Computed values

HSE06 hybrid DFT run on Ti₂MoSn (space group P4/mmm) finished: N(E) within ~0.2 eV of E_F = 0.439 states/eV per atom, average Fermi velocity = 3.564 10⁵ m/s, G_Hill = 67.95 GPa, aggregate Young's modulus Y (VRH) = 178.0 GPa, elastic stiffness constant C11 = 237.2 GPa, elastic stiffness constant C12 = 124.5 GPa
r2SCAN+rVV10 shifted to the HSE06 gap run on CsNb₄Br₁₁ (space group Pmma) finished: calculated optical absorption onset relative to E_g = 0.19 eV, threshold energy for direct absorption of 10 per micrometer = 1.43 eV, coefficient of direct absorption for 589 nm light = 2.6 per μm, ideal solar cell efficiency η (thickness L = 0.5 μm, direct absorption) = 26.2 %
r2SCAN+rVV10 with HSE06 band edges run on Na₄HgP₂ (space group R-3m), Na-site vacancy (V_Na), site 6c at 0 0 0.4, in the growth that favours it most (remark: further charges may be stable) finished: energy of defect formation with the Fermi level at the gap centre = 1.13 eV
r2SCAN meta-GGA run on BaIrNiZn (space group R3m) finished: phonon-limited basal-plane resistivity at 300 K = 24.60 μΩ-cm, phonon-induced electrical resistivity in the c direction at 300 K = 93.40 μΩ-cm, e-ph coupling constant = 0.502, conduction-electron mean free path at 300 K = 7.537 nm
HSE06 hybrid DFT run on Cs₄UCl₇ (space group C2/m) finished: calculated electronic band gap = 2.82 eV
HSE06 hybrid DFT run on c-indium sesquioxide, oxygen–indium divacancy (V_O–V_In) finished: metastable (+/0) level relative to the valence band maximum = 1.47 eV, metastable donor ionization energy (+/0) = 1.14 eV, metastable acceptor ionization energy (0/−) = 1.39 eV, metastable (0/−) level's depth below the conduction band minimum = 1.21 eV
r2SCAN meta-GGA run on AgAuNb₂Se₄ (space group P-3m1) finished: V_zz at the Ag nucleus = -18.2 ×10²¹ V/m², EFG asymmetry parameter η at the Ag site = 0.00, V_zz at the Nb nucleus = -5.56 ×10²¹ V/m², EFG asymmetry parameter η at the Nb site = 0.00, absolute value of the nuclear quadrupole coupling constant of niobium = 43.0 MHz, highest Nb NQR frequency = 7.17 MHz
r2SCAN+U run on GaCrTeO₆ (space group P4₂nm) finished: highest spin moment in any atom-centred sphere = 2.43 μ_B, total energy of the lowest non-AM ordering minus that of the lowest AM ordering = -1.4 meV per magnetic atom